Simulation summary

We ran r2SCAN+D4 on cubic Ag3SO4 (space group Fm-3m) and found that its volume of the unit cell (64 atoms) is 868.5 Å³.